Calculated properties

Compound  Space group  System  Method  Sommerfeld coefficient [mJ/(mol K²)]
Mo3MnIn2C2  P3m1, no. 156  -  PBEsol+DMFT  34.632
V2Cr2Al5  Immm  +1% biaxial strain in the (001) plane  PBEsol+DMFT  54.549
Co2SSe2  R-3m, no. 166  -  PBEsol+DMFT  15.535
CaLaRu2Sn2  P4mm  -  PBEsol+DMFT  9.414